Simulation summary

According to r²SCAN, BaKBP₂O₈ (Cc) has an average Bader volume per K atom of 20.3 Å³, an average Bader volume per Ba atom of 25.6 Å³, an average Bader volume per B atom of 1.1 Å³, an average Bader volume per P atom of 2.9 Å³ and an average Bader volume per O atom of 16.5 Å³.
At the r2SCAN+rVV10 level, a tetragonal CuInS₂(110)/monoclinic HfSe₃(001) junction shows a work of separation per unit area of 0.394 J/m², a shortest nearest-neighbor distance across the interface of 2.86 Å and an interface dipole potential of -0.108 eV.
At the HSE06 + SOC level, electrons in PdPtS2 (Pmmm) shows a S at carrier concentration 1e+18 cm⁻³ and T = 300 K of -421 μV/K, a S at carrier concentration 1e+19 cm⁻³ and T = 300 K of -233 μV/K, a S at carrier concentration 1e+20 cm⁻³ and T = 300 K of -105 μV/K and a S at carrier concentration 1e+21 cm⁻³ and T = 300 K of -35 μV/K.
At the GGA-PBEsol level, Zn₂AgLa (Fm-3m) shows a V/N of 20 Å3/atom.
At the HISS level, BaSrPt (I4mm) (on the lattice of BaSrCu) shows a calculated band-gap energy of 0.0 eV.
According to r2SCAN+rVV10, HfGeS₄ (Cmc2₁) has a ΔE_hull of 84 meV/atom, an atomisation energy per atom of 4.86 eV atom⁻¹, a theoretical density of 4.86 g/cc and an energy of formation including the spin-orbit interaction of -1.016 eV atom⁻¹.
At the r²SCAN level, AgBi3O6 (Cmc21) shows an Ag 4d partial density of states at the Fermi level per eV per Ag atom of 0.11, a Bi 6s partial density of states at the Fermi level per eV per Bi atom of 0.12, a Bi 6p partial density of states at the Fermi level per eV per Bi atom of 0.015 and an O 2p partial density of states at the Fermi level per eV per O atom of 0.18.
According to GGA-PBEsol, Na4PdPtH4 (Cmmm) has an E_form of -0.3 eV atom⁻¹.
At the r²SCAN level, ZrTi2Ru3 (P4/mmm) (remark: metallic, and in good metals electrons carry most of the heat) shows a Wiedemann–Franz estimate of κe at T = 300 K of 100 W/m-K, a B/G ratio of 2.12, a speed of sound (longitudinal) of 6.30 km s⁻¹, a speed of sound (transverse waves) of 3.39 km s⁻¹, an average acoustic velocity of 3.79 km s⁻¹, a characteristic Debye temperature Θ of 453 K and an amorphous limit of the lattice thermal conductivity of 1.2 W/m-K.
According to r²SCAN, Ag6PdF12 (R-3) has an rms atomic displacement of silver per Cartesian direction at 298 K of 0.135 Å, an rms atomic displacement of palladium per Cartesian direction at 298 K of 0.109 Å and an rms atomic displacement of fluorine per Cartesian direction at 298 K of 0.169 Å.
According to HSE, Na6(PF6)F6 (P-1) has a calculated band-gap energy of 2.2 eV.
At the HSE06 + SOC level, holes in CaCN2 (R-3m) shows a S at carrier concentration 1e+18 cm⁻³ and T = 900 K of 726 μV/K, a S at carrier concentration 1e+19 cm⁻³ and T = 900 K of 528 μV/K, a S at carrier concentration 1e+20 cm⁻³ and T = 900 K of 332 μV/K and a S at carrier concentration 1e+21 cm⁻³ and T = 900 K of 155 μV/K.
At the r2SCAN+rVV10 level, La₅S₆ (C2/m) shows a shear modulus of 34.4 GPa, a Young's modulus E of 88.1 GPa, a Poisson's ratio ν of 0.28, a theoretical density of 4.89 g/cc, a bulk modulus −V(∂P/∂V) of 66.8 GPa and a universal anisotropy factor AU of 1.7.
According to r2SCAN+D3(BJ), MgV2I6 (C2/m) has an E_form of -1.2 eV atom⁻¹.
At the r²SCAN level, Ga₄ZnPt₃Ca₂ (P-4m2) shows a Pt 5d orbital occupancy per atom of 9.1, a centroid of the occupied Pt 5d PDOS (EF = 0) of -3.62 eV, a Zn 3d orbital occupancy per atom of 9.9, a centroid of the occupied Zn 3d PDOS (EF = 0) of -7.62 eV, a Ga 4s orbital occupancy per atom of 1.3 and a centroid of the occupied Ga 4s PDOS (EF = 0) of -6.76 eV.
According to GGA-PBEsol, In7N2P4As (R3m) (-2.25% uniaxial strain along [11-20], other dimensions held) has a frequency of the lowest Γ-point optical mode (negative values denote imaginary frequencies) of 26.28 cm^-1.
According to r²SCAN, Zn₁₂Lu (I4/mmm) has a free-carrier plasma energy without interband screening of 5.98 eV, a smallest eigenvalue of the unscreened plasma frequency tensor of 5.23 eV, a first (lowest) plasmon energy of 12.47 eV, a total solar absorptance of an opaque surface of 31 %, a visible light transmittance of a 10 nm film of 10 % and a width of the energy range where the principal components of Re ε differ in sign of 0.00 eV.
At the r²SCAN level, K3PO4·7H2O (P21) shows an electron effective mass of 0.53 m_e.
According to r²SCAN, Pd₅Y₃Si (Imma) has a real permittivity ε′ at 633 nm of -2.5 and an imaginary part of the relative permittivity at 633 nm of 16.
According to r²SCAN, Al₃Sc₂Si₂ (C2/m) has a Sc 3d partial density of states at the Fermi level per eV per Sc atom of 0.50, an Al 3p partial density of states at the Fermi level per eV per Al atom of 0.15 and a Si 3p partial density of states at the Fermi level per eV per Si atom of 0.14.
At the r²SCAN level, the (20-1) Cu₂NiLa₂ surface (C2/m) (non-spin-polarized) shows an E_surf of 0.9 J/m².
At the r²SCAN level, Ca2Pd4AgSn3 (P-4m2) shows an average Bader volume per Ca atom of 15.0 Å³, an average Bader volume per Pd atom of 23.7 Å³, an average Bader volume per Ag atom of 20.9 Å³ and an average Bader volume per Sn atom of 23.9 Å³.
According to r²SCAN, GaB₄As₃PSb (P1) (biaxial ε∥ = -1%, (100) plane) has a V/N of 15 Å3/atom.
At the r2SCAN+D3(BJ) level, a sheet of HfZrTa2Se8 (C2/m) (1 layer) shows a calculated band-gap energy of 0.0 eV.